Calculated properties

We ran DFT (r2SCAN) on In on Ga's site next to O on As's site in zinc-blende GaAs (F-43m) and found that its minimum energy found with respect to the nearest pair for charge +1 and defect–defect distance 4.7 Å is 0.34 eV. When Mg replacing Si neighboring Al replacing Si in 4H-silicon carbide (P6₃mc, no. 186) is calculated with DFT (r2SCAN), the minimum energy found with respect to the nearest pair for charge -3 and defect–defect distance 4.36 Å is -0.38 eV.